First-principles data

According to r²SCAN, Th4Ga3Pd11La2O10 [Cmce, No. 64] has a formation energy from the elements of -2.3 eV atom⁻¹.
According to r2SCAN+rVV10 with HSE06 band edges, Ca on In's site in Ca3In2As4 [Pnnm] (in the growth that favours it most) has an energy of formation for net charge 0 with the electron chemical potential at the VBM of 0.98 eV and an energy of formation for net charge -1 with the electron chemical potential at the VBM of 0.99 eV.
At the revTPSS level, NaBH4 [P42/nmc] shows a calculated smallest valence-to-conduction band separation at the same k-point of 6.90 eV.
At the r2SCAN+rVV10 level, GaAg2Te3 [Cc, No. 9] shows a number of electrons in occupied 4d states per Ag atom of 9.8, an EF-referenced center of mass of the occupied Ag 4d partial DOS of -4.10 eV, a number of electrons in occupied 4s states per Ga atom of 1.2, an EF-referenced center of mass of the occupied Ga 4s partial DOS of -7.09 eV, a number of electrons in occupied 4p states per Ga atom of 1.9 and a number of electrons in occupied 5s states per Te atom of 1.7.
At the r²SCAN level, AlNiY3S7 [P6_3, No. 173] shows a ratio of bulk modulus to shear modulus of 1.76, a longitudinal sound velocity of 5.50 km s⁻¹, a shear sound velocity of 3.13 km s⁻¹, an average sound velocity of 3.48 km s⁻¹, a Debye characteristic temperature of 379 K and a minimum phonon thermal conductivity of 0.88 W/m-K.
According to r2SCAN+rVV10, Mg2Si (111) grown on rhombohedral LaAlO3 (01-12), coincidence cell 3 has a closest atomic contact across the interface of 1.89 Å.
According to AM05, Si substituting for Ge in Nb2BGe [P63/mmc] (1 in 8) (remark: doubtful: it includes the strain energy of another functional's geometry) has a substitutional energy of -0.1 eV.
At the PET-OMat-S (machine-learned potential) level, AlRh2Np2 [P4/mbm, No. 127] shows a formation energy from the elements of -0.3 eV atom⁻¹.
At the r²SCAN level, Al3Cr4V2C3 [C2/c, No. 15] shows a PDOS(EF) of vanadium 3d orbitals per eV per atom of V of 1.34, a PDOS(EF) of chromium 3d orbitals per eV per atom of Cr of 0.96, a PDOS(EF) of aluminum 3p orbitals per eV per atom of Al of 0.094 and a PDOS(EF) of carbon 2p orbitals per eV per atom of C of 0.059.
At the MS-B86bl level, Zn2SrO3 [Immm, No. 71] shows a calculated widest band gap in the vicinity of the Fermi level of 1.512 eV and a calculated ε(lowest unoccupied) − ε(highest occupied) of 1.512 eV.
According to r²SCAN, Au2SiS3 [Cmc2_1, No. 36] has an average volume per atom of 24 Å3/atom.
At the r²SCAN level, strontium monosilicide (SrSi) [Cmcm, No. 63] shows a real permittivity ε′ at 633 nm of 10 and an imaginary part of the dielectric function at 633 nm of 8.2.
At the r2SCAN+D3(BJ)-ATM level, a 2D sheet of tantalum ditelluride (TaTe2) shows an electron work function of 5.0 eV.
According to GFN1-xTB (tight binding), AlB4P5 [R3m] has an average volume per atom of 14 Å3/atom.
At the r2SCAN+rVV10 level, Mo2N (101) grown on hexagonal CuAlO2 (11-20) shows a closest atomic contact across the interface of 1.99 Å and an interface dipole potential of -0.13 eV.
At the r2SCAN + SOC level, electron transport in AsOF [Cc, No. 9] shows a Seebeck coefficient (1e+18 cm⁻³ doping, 600 K) of -687 μV/K, a Seebeck coefficient (1e+19 cm⁻³ doping, 600 K) of -489 μV/K, a Seebeck coefficient (1e+20 cm⁻³ doping, 600 K) of -300 μV/K and a Seebeck coefficient (1e+21 cm⁻³ doping, 600 K) of -142 μV/K.